Calculated properties

Compound	Space group	Theory	Result
Hf6O9N2	Cm	PBE	unit cell volume 402.2 Å³; number of atoms in the cell 34
Re3B	Cmcm	r²SCAN+rVV10	unit cell volume (16 atoms) 195.8 Å³; volume per atom 12.24 Å³
Sc2Hf2O7	C2/m	PBEsol	unit cell volume 315.3 Å³; number of atoms in the cell 22
In2SbAs	P-4m2	PBEsol	unit cell volume (8 atoms) 251.3 Å³; volume per atom 31.41 Å³